## ScCoGe [P-62m]
DFT (r2SCAN) results
unit-cell volume: 140.5 Å³
number of atoms in the cell: 9

## BaLu2S4 [Fd-3m]
DFT-PBEsol results
unit-cell volume (56 atoms): 1555 Å³

## Sc2GeS [R-3m]
DFT-PBEsol results
unit-cell volume (hexagonal axes, Z = 3): 223.7 Å³

## Fe3PdNi12 [P4/mmm]
HISS results
remark: doubtful: the cell isn't fully relaxed
unit-cell volume: 189.0 Å³
number of atoms in the cell: 16

## Pt2B [R-3m]
rev-vdW-DF2 results
unit-cell volume (hexagonal axes, Z = 3): 118.4 Å³

## AuAg2Sn [Ama2]
DFT-PBE results
unit-cell volume (16 atoms): 316.9 Å³
volume per atom: 19.80 Å³

## NiCuMg [P3m1]
SevenNet-0 (machine-learned potential) results
unit-cell volume: 82.24 Å³
number of atoms in the cell: 6

## RaO [P63/mmc]
DFT-PBEsol results
unit-cell volume: 87.65 Å³
number of atoms in the cell: 4